Calculated properties

Within G0W0 with spin-orbit coupling, BiSc(BO$_{3}$)$_{2}$ (space group R$\bar{3}$) is found to have a computed band-gap energy of 5.2 eV.
wurtz-stannite Cu$_{2}$CdSiSe$_{4}$ (ε = +3% along [010], all other strain components zero) was studied in DFT-PBEsol, where its computed band-gap energy equals 0.3 eV.